{"formula": "Ba2CaBi2", "sg": "#72", "xc": "r²SCAN+rVV10", "electric field gradient (EFG) Vzz at barium nuclei [×10²¹ V/m²]": -7.17, "asymmetry parameter of the electric field gradient at Ba": 0.79, "Ba quadrupolar coupling magnitude [MHz]": 40.9, "maximum barium nuclear quadrupole resonance (NQR) frequency [MHz]": 22.5, "electric field gradient (EFG) Vzz at calcium nuclei [×10²¹ V/m²]": 1.46, "asymmetry parameter of the electric field gradient at Ca": 0.14}
{"formula": "Nb2Ni9Zn", "sg": "#123", "xc": "r²SCAN", "electric field gradient (EFG) Vzz at niobium nuclei [×10²¹ V/m²]": 1.17, "asymmetry parameter of the electric field gradient at Nb": 0.00, "Nb quadrupolar coupling magnitude [MHz]": 9.04, "maximum niobium nuclear quadrupole resonance (NQR) frequency [MHz]": 1.51, "electric field gradient (EFG) Vzz at zinc nuclei [×10²¹ V/m²]": 0.35, "asymmetry parameter of the electric field gradient at Zn": 0.00}
{"formula": "LiAgF5", "sg": "#82", "xc": "r²SCAN", "electric field gradient (EFG) Vzz at lithium nuclei [×10²¹ V/m²]": 0.04, "electric field gradient (EFG) Vzz at silver nuclei [×10²¹ V/m²]": -10.1, "asymmetry parameter of the electric field gradient at Ag": 0.00}
{"formula": "LiPb2PdO6", "sg": "#14", "xc": "r²SCAN", "electric field gradient (EFG) Vzz at lithium nuclei [×10²¹ V/m²]": 0.13, "asymmetry parameter of the electric field gradient at Li": 0.26, "Li quadrupolar coupling magnitude [MHz]": 0.122, "maximum lithium nuclear quadrupole resonance (NQR) frequency [MHz]": 0.062, "electric field gradient (EFG) Vzz at lead nuclei [×10²¹ V/m²]": 17.7, "asymmetry parameter of the electric field gradient at Pb": 0.80}
{"formula": "TaO(AsO4)", "sg": "#85", "xc": "r²SCAN", "electric field gradient (EFG) Vzz at tantalum nuclei [×10²¹ V/m²]": -17.0, "asymmetry parameter of the electric field gradient at Ta": 0.00, "Ta quadrupolar coupling magnitude [MHz]": 1304, "maximum tantalum nuclear quadrupole resonance (NQR) frequency [MHz]": 279, "electric field gradient (EFG) Vzz at arsenic nuclei [×10²¹ V/m²]": 4.48, "asymmetry parameter of the electric field gradient at As": 0.00}
{"formula": "PdAg7", "sg": "#225", "xc": "r²SCAN", "electric field gradient (EFG) Vzz at palladium nuclei [×10²¹ V/m²]": 0.00}
{"formula": "Rb2PbSnBr6", "sg": "#14", "xc": "r²SCAN+rVV10", "electric field gradient (EFG) Vzz at rubidium nuclei [×10²¹ V/m²]": -1.41, "asymmetry parameter of the electric field gradient at Rb": 0.07, "Rb quadrupolar coupling magnitude [MHz]": 4.55, "maximum rubidium nuclear quadrupole resonance (NQR) frequency [MHz]": 2.28, "electric field gradient (EFG) Vzz at lead nuclei [×10²¹ V/m²]": 2.77, "asymmetry parameter of the electric field gradient at Pb": 0.43}
{"formula": "calcium ferrite-type strontium indate", "xc": "r²SCAN", "electric field gradient (EFG) Vzz at strontium nuclei [×10²¹ V/m²]": -3.40, "asymmetry parameter of the electric field gradient at Sr": 0.25, "Sr quadrupolar coupling magnitude [MHz]": 25.0, "maximum strontium nuclear quadrupole resonance (NQR) frequency [MHz]": 4.15}
{"formula": "RbLaGe(CN2)4", "sg": "#82", "xc": "r²SCAN", "electric field gradient (EFG) Vzz at carbon nuclei [×10²¹ V/m²]": -3.58, "asymmetry parameter of the electric field gradient at C": 0.10}
{"formula": "V4Zn", "sg": "I4/mmm", "xc": "r²SCAN", "electric field gradient (EFG) Vzz at zinc nuclei [×10²¹ V/m²]": -1.60, "asymmetry parameter of the electric field gradient at Zn": 0.02, "Zn quadrupolar coupling magnitude [MHz]": 4.71, "maximum zinc nuclear quadrupole resonance (NQR) frequency [MHz]": 1.41}
{"formula": "ScNi2Ge3", "sg": "#139", "xc": "r²SCAN", "electric field gradient (EFG) Vzz at scandium nuclei [×10²¹ V/m²]": 0.31, "asymmetry parameter of the electric field gradient at Sc": 0.00, "Sc quadrupolar coupling magnitude [MHz]": 1.63, "maximum scandium nuclear quadrupole resonance (NQR) frequency [MHz]": 0.349}
{"formula": "AgMgScF6", "sg": "#163", "xc": "r²SCAN", "electric field gradient (EFG) Vzz at scandium nuclei [×10²¹ V/m²]": 2.33, "asymmetry parameter of the electric field gradient at Sc": 0.00, "Sc quadrupolar coupling magnitude [MHz]": 12.4, "maximum scandium nuclear quadrupole resonance (NQR) frequency [MHz]": 2.66, "electric field gradient (EFG) Vzz at fluorine nuclei [×10²¹ V/m²]": -3.33, "asymmetry parameter of the electric field gradient at F": 0.19}
{"formula": "Sc5CS4", "sg": "#139", "xc": "r²SCAN", "electric field gradient (EFG) Vzz at carbon nuclei [×10²¹ V/m²]": -2.05, "asymmetry parameter of the electric field gradient at C": 0.00}
{"formula": "Mg2Cu3Ga4", "sg": "Fmmm", "xc": "r²SCAN", "electric field gradient (EFG) Vzz at magnesium nuclei [×10²¹ V/m²]": -0.39, "asymmetry parameter of the electric field gradient at Mg": 0.45, "Mg quadrupolar coupling magnitude [MHz]": 1.88, "maximum magnesium nuclear quadrupole resonance (NQR) frequency [MHz]": 0.543, "electric field gradient (EFG) Vzz at gallium nuclei [×10²¹ V/m²]": -6.81, "asymmetry parameter of the electric field gradient at Ga": 0.72}
{"formula": "CrGeSbO6", "sg": "P42nm", "xc": "r²SCAN+U", "electric field gradient (EFG) Vzz at chromium nuclei [×10²¹ V/m²]": 1.28, "asymmetry parameter of the electric field gradient at Cr": 0.20, "Cr quadrupolar coupling magnitude [MHz]": 4.65, "maximum chromium nuclear quadrupole resonance (NQR) frequency [MHz]": 2.34, "electric field gradient (EFG) Vzz at germanium nuclei [×10²¹ V/m²]": -2.63, "asymmetry parameter of the electric field gradient at Ge": 0.19}
{"formula": "Mg14CoVO16", "sg": "#47", "xc": "r²SCAN+U", "electric field gradient (EFG) Vzz at cobalt nuclei [×10²¹ V/m²]": 9.97, "asymmetry parameter of the electric field gradient at Co": 0.64, "Co quadrupolar coupling magnitude [MHz]": 101, "maximum cobalt nuclear quadrupole resonance (NQR) frequency [MHz]": 20.8, "electric field gradient (EFG) Vzz at vanadium nuclei [×10²¹ V/m²]": -0.82, "asymmetry parameter of the electric field gradient at V": 0.22}
{"formula": "Cs2TlScBr6", "sg": "#148", "xc": "r²SCAN+rVV10", "electric field gradient (EFG) Vzz at cesium nuclei [×10²¹ V/m²]": 1.80, "asymmetry parameter of the electric field gradient at Cs": 0.00, "Cs quadrupolar coupling magnitude [MHz]": 0.149, "maximum cesium nuclear quadrupole resonance (NQR) frequency [MHz]": 0.032, "electric field gradient (EFG) Vzz at thallium nuclei [×10²¹ V/m²]": 4.18, "asymmetry parameter of the electric field gradient at Tl": 0.00}
{"formula": "RbAgMg2Br6", "sg": "#15", "xc": "r²SCAN+rVV10", "electric field gradient (EFG) Vzz at magnesium nuclei [×10²¹ V/m²]": 0.55, "asymmetry parameter of the electric field gradient at Mg": 0.95, "Mg quadrupolar coupling magnitude [MHz]": 2.63, "maximum magnesium nuclear quadrupole resonance (NQR) frequency [MHz]": 0.701}
{"formula": "Ba2Ru2As2N", "sg": "#12", "xc": "r²SCAN", "electric field gradient (EFG) Vzz at barium nuclei [×10²¹ V/m²]": 4.11, "asymmetry parameter of the electric field gradient at Ba": 0.54, "Ba quadrupolar coupling magnitude [MHz]": 23.5, "maximum barium nuclear quadrupole resonance (NQR) frequency [MHz]": 12.3, "electric field gradient (EFG) Vzz at ruthenium nuclei [×10²¹ V/m²]": 2.32, "asymmetry parameter of the electric field gradient at Ru": 0.24}
{"formula": "Rb2HgNiF6", "sg": "Fm-3m", "xc": "r²SCAN+U", "electric field gradient (EFG) Vzz at rubidium nuclei [×10²¹ V/m²]": -0.007, "asymmetry parameter of the electric field gradient at Rb": 0.00, "Rb quadrupolar coupling magnitude [MHz]": 0.024, "maximum rubidium nuclear quadrupole resonance (NQR) frequency [MHz]": 0.012, "electric field gradient (EFG) Vzz at nickel nuclei [×10²¹ V/m²]": 0.024, "asymmetry parameter of the electric field gradient at Ni": 0.00}
{"formula": "Ca2Pd6Ge", "sg": "#12", "xc": "r²SCAN", "electric field gradient (EFG) Vzz at calcium nuclei [×10²¹ V/m²]": 0.74, "asymmetry parameter of the electric field gradient at Ca": 0.05, "Ca quadrupolar coupling magnitude [MHz]": 0.732, "maximum calcium nuclear quadrupole resonance (NQR) frequency [MHz]": 0.157, "electric field gradient (EFG) Vzz at germanium nuclei [×10²¹ V/m²]": -9.42, "asymmetry parameter of the electric field gradient at Ge": 0.17}
{"formula": "Sc2TaCo2", "sg": "Immm", "xc": "r²SCAN", "electric field gradient (EFG) Vzz at scandium nuclei [×10²¹ V/m²]": -2.84, "asymmetry parameter of the electric field gradient at Sc": 0.55, "Sc quadrupolar coupling magnitude [MHz]": 15.1, "maximum scandium nuclear quadrupole resonance (NQR) frequency [MHz]": 3.13, "electric field gradient (EFG) Vzz at tantalum nuclei [×10²¹ V/m²]": 27.4, "asymmetry parameter of the electric field gradient at Ta": 0.62}
{"formula": "RbPbCuF6", "sg": "#74", "xc": "r²SCAN+U", "electric field gradient (EFG) Vzz at rubidium nuclei [×10²¹ V/m²]": 3.71, "asymmetry parameter of the electric field gradient at Rb": 0.98, "Rb quadrupolar coupling magnitude [MHz]": 12.0, "maximum rubidium nuclear quadrupole resonance (NQR) frequency [MHz]": 6.89, "electric field gradient (EFG) Vzz at lead nuclei [×10²¹ V/m²]": -18.1, "asymmetry parameter of the electric field gradient at Pb": 0.99}
{"formula": "La4ON3", "sg": "#221", "xc": "r²SCAN", "electric field gradient (EFG) Vzz at oxygen nuclei [×10²¹ V/m²]": 0.00, "electric field gradient (EFG) Vzz at nitrogen nuclei [×10²¹ V/m²]": -0.48, "asymmetry parameter of the electric field gradient at N": 0.00, "N quadrupolar coupling magnitude [MHz]": 0.237, "maximum nitrogen nuclear quadrupole resonance (NQR) frequency [MHz]": 0.178}